Calculated properties

r2SCAN+rVV10 gives C28H46Ni in #2 a principal EFG component Vzz at the Ni site of 11.1 ×10²¹ V/m², an EFG asymmetry parameter η at the Ni site of 0.09, a magnitude of e²qQ/h at the Ni site of 43.5 MHz and a highest nuclear quadrupole resonance frequency of nickel of 21.8 MHz. r2SCAN+U gives Rb3MnF7 in P4/mbm a principal EFG component Vzz at the Mn site of 0.44 ×10²¹ V/m², an EFG asymmetry parameter η at the Mn site of 0.77, a magnitude of e²qQ/h at the Mn site of 3.48 MHz and a highest nuclear quadrupole resonance frequency of manganese of 0.955 MHz. r²SCAN predicts that Tl3Mg2ZnF9 in #164 has a principal EFG component Vzz at the Mg site of 0.02 ×10²¹ V/m², an EFG asymmetry parameter η at the Mg site of 0.00, a magnitude of e²qQ/h at the Mg site of 0.094 MHz, a highest nuclear quadrupole resonance frequency of magnesium of 0.028 MHz, a principal EFG component Vzz at the Zn site of -0.10 ×10²¹ V/m² and an EFG asymmetry parameter η at the Zn site of 0.00. r2SCAN+U predicts that blödite-type Na2Co(SO4)2·4H2O has a principal EFG component Vzz at the Na site of -0.68 ×10²¹ V/m², an EFG asymmetry parameter η at the Na site of 0.35, a magnitude of e²qQ/h at the Na site of 1.71 MHz, a highest nuclear quadrupole resonance frequency of sodium of 0.871 MHz, a principal EFG component Vzz at the Co site of 10.2 ×10²¹ V/m² and an EFG asymmetry parameter η at the Co site of 0.87. r²SCAN predicts that LiSnF3 in #160 has a principal EFG component Vzz at the Li site of 0.096 ×10²¹ V/m², an EFG asymmetry parameter η at the Li site of 0.00, a magnitude of e²qQ/h at the Li site of 0.093 MHz, a highest nuclear quadrupole resonance frequency of lithium of 0.046 MHz, a principal EFG component Vzz at the Sn site of -25.6 ×10²¹ V/m² and an EFG asymmetry parameter η at the Sn site of 0.00. r²SCAN predicts that CaMnZnH6 in #194 has a principal EFG component Vzz at the H site of 0.81 ×10²¹ V/m², an EFG asymmetry parameter η at the H site of 0.41, a magnitude of e²qQ/h at the H site of 0.056 MHz and a highest nuclear quadrupole resonance frequency of hydrogen of 0.048 MHz. r2SCAN+rVV10 gives Rb3PbSn2Cl9 in P-3m1 a principal EFG component Vzz at the Pb site of -5.45 ×10²¹ V/m², an EFG asymmetry parameter η at the Pb site of 0.00, a principal EFG component Vzz at the Sn site of 0.29 ×10²¹ V/m² and an EFG asymmetry parameter η at the Sn site of 0.00. r2SCAN+rVV10 predicts that K2TlAgCl6 in P21/c has a principal EFG component Vzz at the Ag site of 1.17 ×10²¹ V/m² and an EFG asymmetry parameter η at the Ag site of 0.44. r2SCAN+U predicts that Li2MgMnF6 in #146 has a principal EFG component Vzz at the Mg site of 0.19 ×10²¹ V/m², an EFG asymmetry parameter η at the Mg site of 0.00, a magnitude of e²qQ/h at the Mg site of 0.913 MHz, a highest nuclear quadrupole resonance frequency of magnesium of 0.274 MHz, a principal EFG component Vzz at the Mn site of 1.11 ×10²¹ V/m² and an EFG asymmetry parameter η at the Mn site of 0.00. r2SCAN+rVV10 predicts that C14H15NO7 in #4 has a principal EFG component Vzz at the N site of 5.42 ×10²¹ V/m², an EFG asymmetry parameter η at the N site of 0.97, a magnitude of e²qQ/h at the N site of 2.68 MHz and a highest nuclear quadrupole resonance frequency of nitrogen of 2.66 MHz. r²SCAN gives Ca3Ni2Ge4 in #12 a principal EFG component Vzz at the Ni site of 2.26 ×10²¹ V/m², an EFG asymmetry parameter η at the Ni site of 0.17, a magnitude of e²qQ/h at the Ni site of 8.84 MHz and a highest nuclear quadrupole resonance frequency of nickel of 4.44 MHz. r2SCAN+rVV10 predicts that Ba2YMgTe5 in Cmc21 has a principal EFG component Vzz at the Y site of 2.14 ×10²¹ V/m², an EFG asymmetry parameter η at the Y site of 0.90, a principal EFG component Vzz at the Mg site of 1.34 ×10²¹ V/m², an EFG asymmetry parameter η at the Mg site of 0.11, a magnitude of e²qQ/h at the Mg site of 6.44 MHz and a highest nuclear quadrupole resonance frequency of magnesium of 1.93 MHz.